Simulation summary

| Crystal | Space group | System | Theory | Linear specific heat coefficient γ [mJ/(mol K²)] |
|---|---|---|---|---|
| tetragonal CoMnTi2W4 | No. 115 | m/n superlattice, m = 1, n = 1 | PBEsol+DMFT | 22.944 |